Calculated properties

compound, symmetry, theory, volume of the unit cell [Å³], number of atoms in the cell, volume per atom [Å³]
MgZnO2, I-42d, MACE-MPA-0 (machine-learned potential), 196.1, 16, 12.26